Pd2AgScIn2 (I4mm) was studied in MACE-MPA-0 (machine-learned potential), where its volume of the unit cell (Z = 4) equals 450.3 Å³ and its volume per atom equals 18.76 Å³.
Within r2SCAN+rVV10, PtLa4PS2 (P2/m) is found to have a unit cell volume of 212.2 Å³ and a number of formula units Z of 1.